CaReO₄Cl·2H₂O (#63)
functional: DFT-r2SCAN
principal component of the electric field gradient at the calcium site: 1.91 ×10²¹ V/m²
EFG asymmetry parameter η at the Ca site: 0.43
magnitude of the Ca quadrupole coupling constant: 1.88 MHz
highest NQR transition frequency for Ca: 0.395 MHz
principal component of the electric field gradient at the rhenium site: 5.61 ×10²¹ V/m²
EFG asymmetry parameter η at the Re site: 0.86

ScZr₂Zn₉ (#166)
functional: DFT-r2SCAN
principal component of the electric field gradient at the scandium site: -0.55 ×10²¹ V/m²
EFG asymmetry parameter η at the Sc site: 0.00
magnitude of the Sc quadrupole coupling constant: 2.92 MHz
highest NQR transition frequency for Sc: 0.625 MHz
principal component of the electric field gradient at the zirconium site: 2.42 ×10²¹ V/m²
EFG asymmetry parameter η at the Zr site: 0.00

MgTc2O8 (P-3m1)
functional: r2SCAN+rVV10
principal component of the electric field gradient at the magnesium site: 0.107 ×10²¹ V/m²
EFG asymmetry parameter η at the Mg site: 0.00
magnitude of the Mg quadrupole coupling constant: 0.515 MHz
highest NQR transition frequency for Mg: 0.154 MHz
principal component of the electric field gradient at the technetium site: 1.04 ×10²¹ V/m²
EFG asymmetry parameter η at the Tc site: 0.00

ScPtIn (#62)
functional: DFT-r2SCAN
principal component of the electric field gradient at the scandium site: 1.68 ×10²¹ V/m²
EFG asymmetry parameter η at the Sc site: 0.26
magnitude of the Sc quadrupole coupling constant: 8.93 MHz
highest NQR transition frequency for Sc: 1.90 MHz
principal component of the electric field gradient at the indium site: 12.4 ×10²¹ V/m²
EFG asymmetry parameter η at the In site: 0.47

BaAgAl (#12)
functional: DFT-r2SCAN
principal component of the electric field gradient at the aluminum site: 1.87 ×10²¹ V/m²
EFG asymmetry parameter η at the Al site: 0.23
magnitude of the Al quadrupole coupling constant: 6.63 MHz
highest NQR transition frequency for Al: 1.97 MHz

Sr₆RhAg (#163)
functional: DFT-r2SCAN
principal component of the electric field gradient at the silver site: 1.08 ×10²¹ V/m²
EFG asymmetry parameter η at the Ag site: 0.00

Ag2ScAsSe4 (Imma)
functional: DFT-r2SCAN
principal component of the electric field gradient at the scandium site: -0.78 ×10²¹ V/m²
EFG asymmetry parameter η at the Sc site: 0.56
magnitude of the Sc quadrupole coupling constant: 4.16 MHz
highest NQR transition frequency for Sc: 0.862 MHz
principal component of the electric field gradient at the arsenic site: 1.90 ×10²¹ V/m²
EFG asymmetry parameter η at the As site: 0.88

PtAgAu (C2/m)
functional: DFT-r2SCAN
principal component of the electric field gradient at the silver site: -2.42 ×10²¹ V/m²
EFG asymmetry parameter η at the Ag site: 0.77

YSc₄Se₆ (#63)
functional: DFT-r2SCAN
principal component of the electric field gradient at the yttrium site: 8.82 ×10²¹ V/m²
EFG asymmetry parameter η at the Y site: 0.69

Zr2N (P42/mnm)
functional: DFT-r2SCAN
principal component of the electric field gradient at the zirconium site: 8.76 ×10²¹ V/m²
EFG asymmetry parameter η at the Zr site: 0.43
magnitude of the Zr quadrupole coupling constant: 37.3 MHz
highest NQR transition frequency for Zr: 10.8 MHz
principal component of the electric field gradient at the nitrogen site: 0.15 ×10²¹ V/m²
EFG asymmetry parameter η at the N site: 0.56

Mg₃₀CoTiO₃₂ (#123)
functional: r2SCAN+U
principal component of the electric field gradient at the cobalt site: 3.52 ×10²¹ V/m²
EFG asymmetry parameter η at the Co site: 0.00
magnitude of the Co quadrupole coupling constant: 35.7 MHz
highest NQR transition frequency for Co: 7.66 MHz
principal component of the electric field gradient at the titanium site: 2.30 ×10²¹ V/m²
EFG asymmetry parameter η at the Ti site: 0.00

Ir2In2Ga (Ibam)
functional: DFT-r2SCAN
principal component of the electric field gradient at the indium site: 20.0 ×10²¹ V/m²
EFG asymmetry parameter η at the In site: 0.95
magnitude of the In quadrupole coupling constant: 373 MHz
highest NQR transition frequency for In: 57.3 MHz
principal component of the electric field gradient at the gallium site: 12.6 ×10²¹ V/m²
EFG asymmetry parameter η at the Ga site: 0.81